| Formula | Space group | Functional | Remark | Result |
|---|---|---|---|---|
| tetragonal Sr₂MnO₂Cl₂ | I4/mmm | r2SCAN+rVV10 | - | cell volume V (Z = 2) 255.2 Å³; volume per atom 18.23 Å³ |
| orthorhombic TiMnPdCd | Pmmm | PET-OMat-S (machine-learned potential) | doubtful: it relaxed to a cell whose proportions differ from the given one's by over 8% | cell volume V 63.30 Å³; number of formula units Z 1 |
| Chevrel-phase Mo₃Te₄ | - | HSE06 hybrid DFT | - | cell volume V (hexagonal axes, Z = 6) 1082 Å³; volume per atom 25.76 Å³ |
| cubic HfAlIr₂ | Fm-3m | AM05 | - | cell volume V (16 atoms) 246.0 Å³ |